When Cd$_2$LaMg [#225] is calculated with MS-B86bl, the unit-cell volume is 410.2 Å³, the number of atoms in the cell is 16 and the volume per atom is 25.64 Å³.
When ordered Cs$_2$Sn$_{0.5}$Ge$_{0.5}$Cl$_6$ [#166] is calculated with PET-OMAD-S (machine-learned potential), the unit-cell volume (hexagonal axes, 54 atoms) is 1629 Å³ and the volume per atom is 30.17 Å³.